Simulation summary

compound; symmetry; method; unit-cell volume (Z = 1) [Å³]
trigonal BaTiTe3; P3m1; LAK; 177.5